First-principles data

V2O5 (vanadia) (Cmcm), electron carriers
functional: HSE06 + SOC
thermopower at 600 K for a doping level of 1e+18 cm⁻³: -767 μV/K
thermopower at 600 K for a doping level of 1e+19 cm⁻³: -568 μV/K
thermopower at 600 K for a doping level of 1e+20 cm⁻³: -370 μV/K
thermopower at 600 K for a doping level of 1e+21 cm⁻³: -176 μV/K

Sr2CaWO6 (P2_1/c), (001) surface plane, terminated by 2 O over CaW, from the bulk band edges
functional: HSE06 hybrid DFT
conduction band minimum below the vacuum level: 2.18 eV

TbDySi2O7 (C2)
functional: r2SCAN meta-GGA
ΔE_f: -3.51 eV atom⁻¹

Sr2CaAs2 (Ibam)
functional: r2SCAN and r2SCAN+rVV10
maximum polar-mode LO frequency ω_LO: 262 cm-1

Sc2Pt9Ag (P4/mmm)
functional: r2SCAN meta-GGA
ΔE_f: -0.74 eV atom⁻¹

BaCaMg2Ge2 (P-3m1)
functional: r2SCAN meta-GGA
one-dimensional r.m.s. amplitude of vibration of barium atoms at 0 K: 0.043 Å
one-dimensional r.m.s. amplitude of vibration of calcium atoms at 0 K: 0.058 Å
one-dimensional r.m.s. amplitude of vibration of magnesium atoms at 0 K: 0.066 Å
one-dimensional r.m.s. amplitude of vibration of germanium atoms at 0 K: 0.047 Å

Sc2SnSb (Cmcm)
functional: r2SCAN meta-GGA
bulk modulus B_0: 71 GPa

ordered Mg0.5Zn0.5O (P4/mmm), ε_[110] = +0.5%, uniaxial
functional: PBEsol on HSE06 bands + SOC
isotropic average of the electron mobility at room temperature: 313.2 cm²/(V s)
electron mobility along the stress direction at room temperature: 310.6 cm²/(V s)
mean electron mobility transverse to the applied stress at room temperature: 314.5 cm²/(V s)

K2HfBr4Cl2 (C2/m)
functional: r2SCAN+rVV10 shifted to the HSE06 gap
photon energy at which the direct absorption coefficient reaches 1 μm⁻¹: 4.58 eV
theoretical E_onset − E_g: 0.20 eV
photon energy at which the direct absorption coefficient reaches 10 μm⁻¹: 4.72 eV
direct contribution to the absorption coefficient at 589 nm: 0.00 per μm
η_max of an ideal 0.5 μm thick solar cell (direct transitions only): 0.0 %

ZrFeBC (P4/nmm)
functional: r2SCAN meta-GGA
B-site V_zz: -1.31 ×10²¹ V/m²
quadrupole asymmetry parameter for boron: 0.00
B NQCC (absolute value): 1.28 MHz
highest NQR transition frequency for B: 0.641 MHz
C-site V_zz: -1.72 ×10²¹ V/m²
quadrupole asymmetry parameter for carbon: 0.00

Hf2TiIn (P4/mmm)
functional: r2SCAN meta-GGA
real permittivity ε′ at 633 nm: 4.0
dielectric loss factor ε″ at 633 nm wavelength: 20

LaYGeS (R3m)
functional: r2SCAN+rVV10
intraband plasma frequency: 2.04 eV
Fermi-surface rms average of v_F: 4.48 ×10⁵ m/s
bulk resistivity × electron mean free path: 56.0 ×10⁻¹⁶ Ω m²
smallest principal plasma frequency: 1.76 eV
maximum plasma frequency: 2.17 eV
resistivity–mean free path product along the best axis: 49.4 ×10⁻¹⁶ Ω m²

Ho2O2S (holmium oxysulfide) (P-3m1), (0001) surface plane, terminated by O over Ho, from the bulk band edges
functional: HSE06 hybrid DFT
remark: 4f levels left out
valence band maximum below the vacuum level: 5.95 eV

La2MgNi4Si3 (P-4m2)
functional: r2SCAN meta-GGA
C_abs/V of a small sphere in water (400–700 nm): 20 μm²/μm³
C_abs/V of a small sphere in water (700–1350 nm): 7.2 μm²/μm³

Zr2PdAl3 (R-3m), ε_[1-100] = +3%, uniaxial
functional: r2SCAN+D3(BJ)-ATM
average volume per atom: 17.5 A^3/atom

Li3NpGe2Se6 (C2/m)
functional: HSE06 hybrid DFT
theoretical band gap: 0.00 eV

caesium bismuth bromide perovskite, (10-10) surface plane, terminated by 2 Br over CsBiBr, 2 Br and CsBiBr, from the bulk band edges
functional: HSE06 hybrid DFT
valence band maximum below the vacuum level: 6.52 eV

TaPdPt3 (C2/c)
functional: r2SCAN meta-GGA
spectral reflectance R(λ) at 450 nm: 54 %
spectral reflectance R(λ) at 550 nm: 53 %
spectral reflectance R(λ) at 633 nm: 55 %
spectral reflectance R(λ) at 650 nm: 55 %

K2PtAs2 (Cmcm)
functional: r2SCAN meta-GGA
theoretical density: 5.00 g/cm³
decomposition energy ΔE_d (compound minus competing phases): 6 meV atom⁻¹
E_coh: 3.25 eV atom⁻¹

Sr2Ru4SiGe3 (Amm2)
functional: GGA-PBEsol
remark: doubtful: it relaxed to a cell whose proportions differ from the given one's by over 8%
mean density of states in a window of roughly ±0.4 eV centred on E_F: 0.493 states/eV per atom
G_VRH: 58.91 GPa
VRH Young's modulus: 145.4 GPa
frequency of the highest optical mode at Γ in the computed cell: 396.5 cm-1
mixing energy relative to SrRu2Ge2 and SrRu2Si2 in the I4/mmm structure: -3.442 meV atom⁻¹
ν_H: 0.234

TaNi15Si24 (P3m1)
functional: r2SCAN meta-GGA
average volume per atom: 13.2 A^3/atom

Li2YPuO6 (R-3)
functional: r2SCAN meta-GGA
conduction-band effective mass: 13.00 m0

FeSO3 (ferrous sulphite) (R-3)
functional: r2SCAN+U
magnetic moment per atom: 0.00 μB/atom

amorphous In76Si13Sn6W5 oxide
functional: r2SCAN+rVV10
remark: a learned potential made the glass
harmonic specific heat at 500 K: 0.442 kJ/(kg K)
harmonic specific heat at 600 K: 0.457 kJ/(kg K)